cubic SeZn was studied in vdW-DF-cx, where its G (polycrystalline average) equals 27.3 GPa, its effective isotropic Young modulus Y equals 71.5 GPa, its isotropic transverse contraction ratio equals 0.308, its elastic modulus C11 equals 84.4 GPa, its elastic modulus C12 equals 51.0 GPa and its elastic modulus C13 equals 51.0 GPa. In experiments on SeZn (F-43m), the shear modulus is 29.1 GPa, the Young's modulus is 67.2 GPa (polycrystal, 298 K, chemical vapour deposited), the Poisson's ratio is 0.28 (sphalerite, CVD material), the C11 is 81 GPa (298 K) and the C12 is 50.2 GPa (cubic, single crystal, 298 K).